orthorhombic Li2MnGeSe4 (#31) was studied in DFT (r2SCAN), where its electron band mass equals 1.10 m_0.

Within CCSD(T) embedded in RPA+, Mg migration by the interstitial mechanism in In2O3 (bixbyite, charge +2) (remark: this method missed its lab check) is found to have a ΔE_m for three-dimensional migration of 1.11 eV.

a (001)-oriented tetragonal LaMnNiGe2 surface (#119) (top layer La, then Ge) was studied in DFT (r2SCAN), where its workfunction equals 2.27 eV.

A neutral Sn-site vacancy (VSn) in monoclinic Sn3WO6 (#15) (8f site at (0.17, 0.15, 0.88), Sn-rich conditions) was studied in r2SCAN+rVV10, where its variation of the total magnetic moment equals 0.0 μB.